First-principles data

Crystal & Space group & Theory & Volume of the unit cell [Å³] & Number of atoms in the cell \\
\hline
triclinic FeScTiO$_5$ & P-1 & r2SCAN+U & 546.2 & 48 \\